DFT results

At the MS2 level, NiLa3 in Pnma, No. 62 shows a magnetic moment of 0.00 μB per formula unit.
According to HSE06 hybrid DFT, Pa2MgO6 in C2/c, No. 15 has a net moment per formula unit of 0.00 μB.